Simulation summary

Within r2SCAN, Fe9Co7 [Pm-3m] is found to have a centroid of the Fe-projected phonon DOS of 238 cm-1 and a centroid of the Co-projected phonon DOS of 232 cm-1.
Within r2SCAN, LaAuGe [P63mc] is found to have a centroid of the La-projected phonon DOS of 96 cm-1, a centroid of the Au-projected phonon DOS of 80 cm-1 and a centroid of the Ge-projected phonon DOS of 148 cm-1.
NiMn2O8 [P-3] was studied in r2SCAN+U+rVV10, where its centroid of the Ni-projected phonon DOS equals 221 cm-1, its centroid of the Mn-projected phonon DOS equals 447 cm-1 and its centroid of the O-projected phonon DOS equals 453 cm-1.
K2HgCl4·H2O [Pbam] was studied in r2SCAN, where its centroid of the K-projected phonon DOS equals 108 cm-1, its centroid of the Hg-projected phonon DOS equals 62 cm-1, its centroid of the O-projected phonon DOS equals 325 cm-1, its centroid of the H-projected phonon DOS equals 1665 cm-1 and its centroid of the Cl-projected phonon DOS equals 138 cm-1.
Within r2SCAN+rVV10, GaS [R-3m] is found to have a centroid of the Ga-projected phonon DOS of 177 cm-1 and a centroid of the S-projected phonon DOS of 268 cm-1.
Within r2SCAN, hexagonal La2O2S [P-3m1] is found to have a centroid of the La-projected phonon DOS of 138 cm-1, a centroid of the O-projected phonon DOS of 343 cm-1 and a centroid of the S-projected phonon DOS of 213 cm-1.
Within r2SCAN+rVV10, CaAl2Te4 [P4/nbm] is found to have a centroid of the Ca-projected phonon DOS of 111 cm-1, a centroid of the Al-projected phonon DOS of 279 cm-1 and a centroid of the Te-projected phonon DOS of 99 cm-1.
Within r2SCAN+rVV10, K4Ru2OCl10 [I4/mmm] is found to have a centroid of the K-projected phonon DOS of 101 cm-1, a centroid of the Ru-projected phonon DOS of 223 cm-1, a centroid of the O-projected phonon DOS of 609 cm-1 and a centroid of the Cl-projected phonon DOS of 179 cm-1.
Within r2SCAN+U, In2AlVO6 [R3] is found to have a centroid of the In-projected phonon DOS of 170 cm-1, a centroid of the Al-projected phonon DOS of 390 cm-1, a centroid of the V-projected phonon DOS of 300 cm-1 and a centroid of the O-projected phonon DOS of 451 cm-1.
B2 iron rhodium was studied in r2SCAN, where its centroid of the Fe-projected phonon DOS equals 207 cm-1 and its centroid of the Rh-projected phonon DOS equals 155 cm-1.
RhSeF [C2/m] was studied in r2SCAN+rVV10, where its centroid of the Rh-projected phonon DOS equals 202 cm-1, its centroid of the Se-projected phonon DOS equals 198 cm-1 and its centroid of the F-projected phonon DOS equals 271 cm-1.
Ca2RhZrO6 [P21/c] was studied in r2SCAN, where its centroid of the Ca-projected phonon DOS equals 199 cm-1, its centroid of the Rh-projected phonon DOS equals 267 cm-1, its centroid of the Zr-projected phonon DOS equals 218 cm-1 and its centroid of the O-projected phonon DOS equals 401 cm-1.